Task: estimate the DFT (PBEsol) result for MnW2B4 (space group Immm).
Answer: unit cell volume 127.9 Å³, number of formula units Z 2 and volume per atom 9.136 Å³

Q: What does SevenNet-0 (machine-learned potential) give for Ge6Si5C (space group P3m1)?
A: The unit cell volume (Z = 1) is 243.7 Å³.

Q: What does r2SCAN+rVV10 give for HgGeSe (space group P21/m)?
A: The unit cell volume is 145.9 Å³ and the number of atoms in the cell is 6.

Task: estimate the optB86b-vdW result for SnBr2 (space group Pnma).
Answer: unit cell volume 369.1 Å³ and number of formula units Z 4

Task: estimate the DFT-LDA result for half-Heusler LiZnAs (space group F-43m).
Answer: unit cell volume (12 atoms) 195.2 Å³

Q: What does r2SCAN meta-GGA give for BaSbP2 (space group C2/m)?
A: The unit cell volume (Z = 4) is 448.7 Å³.

Q: What does DFT (PBEsol) give for RuNi3SiGe (space group P-6m2)?
A: The unit cell volume (6 atoms) is 71.03 Å³.

Task: estimate the DFT (PBE) result for HfSiO4 (space group I41/amd).
Answer: unit cell volume 263.3 Å³, number of formula units Z 4 and volume per atom 10.97 Å³

Task: estimate the r2SCAN meta-GGA result for GdScSi (space group I4/mmm).
Answer: unit cell volume (Z = 4) 278.4 Å³

Q: What does rev-vdW-DF2 give for PdGeS3 (space group C2/m)?
A: The unit cell volume is 428.7 Å³ and the number of formula units Z is 4.

Task: estimate the PBEsol+D3 result for Mg3ZnTe4 (space group Cm).
Answer: unit cell volume (16 atoms) 495.6 Å³ and volume per atom 30.98 Å³

Task: estimate the r2SCAN meta-GGA result for TaCrMnC2P (space group P63mc).
Answer: unit cell volume (Z = 2) 133.3 Å³